Computed values

Task: estimate the r²SCAN result for BaN2Rh2Sr [P-4m2].
Answer: elastic tensor component C11 289 GPa, elastic tensor component C12 46.9 GPa, elastic tensor component C13 50.3 GPa, elastic tensor component C33 125 GPa, elastic tensor component C44 31.0 GPa and elastic tensor component C66 24.5 GPa

Task: estimate the r²SCAN result for Ru2SiZr [Fm-3m].
Answer: bulk/shear modulus ratio 2.09, speed of longitudinal sound waves 6.54 km/s, S-wave velocity VS 3.53 km/s, mean acoustic wave velocity 3.94 km/s, Debye temperature TD 479 K and glass limit of κ_lat 1.3 W/m·K

Task: estimate the r²SCAN+D4 result for MoBr2Cl2 [P2/c].
Answer: modulus of elasticity in shear 7 GPa and Young's modulus 18 GPa

Q: What does MACE-MPA-0 (machine-learned potential) give for Al4CoIrRh2 [R-3m]?
A: The V/N is 13.2 Å^3/atom.

Q: What does HSE06 + spin-orbit coupling give for holes in Sr2ZnWO6 [Fm-3m]?
A: The peak thermoelectric power factor per relaxation time at 300 K is 53 ×10¹⁰ W/(m K² s), the peak thermoelectric power factor per relaxation time at 600 K is 110 ×10¹⁰ W/(m K² s) and the peak thermoelectric power factor per relaxation time at 900 K is 130 ×10¹⁰ W/(m K² s).

Task: estimate the r²SCAN result for Ba2Ca3Rh2 [C2/m].
Answer: Ca–Rh nearest-neighbor distance 2.91 Å and Ba–Rh nearest-neighbor distance 3.00 Å

Q: What does r²SCAN give for Al(Sn)-Zn(Sn) in rutile O2Sn?
A: The E(2-/3-) - E_VBM is 1.32 eV.

Q: What does HSE06 give for the (0001) surface plane of MoN2 [P-6m2] (top layer N, then Mo, from the bulk band edges)?
A: The surface electron affinity (EA) is 5.62 eV.

Q: What does r²SCAN give for BaSrPdO3 [C2/m]?
A: The mean Bader effective charge QB of Ba is 1.49 e, the mean Bader effective charge QB of Sr is 1.58 e, the mean Bader effective charge QB of Pd is 0.72 e and the mean Bader effective charge QB of O is -1.26 e.

Q: What does r²SCAN give for ScCoC2 [P4/nmm]?
A: The elastic tensor component C11 is 358 GPa, the elastic tensor component C12 is 157 GPa, the elastic tensor component C13 is 120 GPa, the elastic tensor component C33 is 439 GPa, the elastic tensor component C44 is 82.1 GPa and the elastic tensor component C66 is 189 GPa.

Q: What does HSE06 give for Ga(As)-Zn(Ga) in zinc-blende AsGa?
A: The total magnetic moment in charge state 0 is 1 μB, the total magnetic moment in charge state -1 is 0 μB and the total magnetic moment in charge state -2 is 1 μB.

Task: estimate the r²SCAN result for CrN3Na3 [Cmc21].
Answer: average electron effective mass 0.73 m_0

Q: What does r²SCAN+rVV10 give for cubic Si (110) on a cubic K2SiF6 (110) substrate?
A: The interface separation energy is 0.22 J m-2, the minimum distance across the interface d_min is 1.95 Å and the dipole-induced potential shift at the interface is 1.75 eV.

Task: estimate the MACE-MPA-0 (machine-learned potential) result for Zr2VMnGe2 [P-4m2].
Answer: E_f -0.63 eV per atom

Q: What does r²SCAN+U+rVV10 give for Cl3CsTi [C2/m]?
A: The V/N is 27.8 Å^3/atom.

Task: estimate the PET-OMAD-S (machine-learned potential) result for Cu2Ge4MoV [P4mm] (remark: without LO-TO splitting).
Answer: maximum zone-center phonon frequency (no LO-TO splitting) 282 1/cm

Task: estimate the r²SCAN result for AuFr3Si4 [Pmmn].
Answer: ΔE_hull 0.0 meV/atom, density 5.47 g/cc and formation enthalpy with spin-orbit coupling -0.187 eV per atom

Q: What does r²SCAN give for GaPd6SiSr2 [C2/m]?
A: The optical dielectric constant (real part, 633 nm) is 1.1 and the imaginary part of the relative permittivity at 633 nm is 17.

Q: What does r²SCAN shifted to the HSE06 gap give for Na2OsO4 [P-62m]?
A: The static refractive index n(0) is 2.23, the optical permittivity ε_opt is 4.96, the optical constant n at 589 nm is 2.34, the optical birefringence (λ → ∞) is 0.024, the birefringence at 589 nm is 0.205 and the lowest photon energy with direct absorption coefficient α_dir ≥ 1 μm⁻¹ is 1.94 eV.

Task: estimate the SevenNet-0 (machine-learned potential) result for Ca2N3Nb [C2/c].
Answer: E_f -1.17 eV per atom

Task: estimate the r²SCAN+rVV10 result for CuTi4Se8 [F-43m].
Answer: density 5.29 g/cc, energy above the convex hull of competing phases 7 meV/atom, cohesive energy per atom 4.69 eV per atom and Fermi-level density of states 0.51 per eV per atom

Task: estimate the r²SCAN+rVV10 with HSE06 band edges result for the point defect H(i) in β-O2Se (optimal growth conditions for forming the defect) (remark: The perfect crystal gains by a distortion that a defect or a carrier set off in another calculation, so it is probably unstable at 0 K, and these numbers are for the undistorted form).
Answer: formation energy in the +1 charge state with the Fermi level at the valence band maximum -1.94 eV, formation energy in the 0 charge state with the Fermi level at the valence band maximum 1.30 eV and formation energy in the -1 charge state with the Fermi level at the valence band maximum 4.56 eV

Task: estimate the r²SCAN+rVV10 result for La6P3TeSe2 [C2/m].
Answer: modulus of elasticity in shear 41.4 GPa, Young's modulus 105 GPa, Poisson ratio 0.26, density 5.83 g/cc, incompressibility K 73.6 GPa and elastic anisotropy (universal index) 1.5

Q: What does HSE06 give for the point defect Br(S) in pyrite-type RuS2 (remark: further charges may be stable)?
A: The E(+/0) - E_VBM is 1.61 eV and the E_CBM - E(+/0) is 0.13 eV.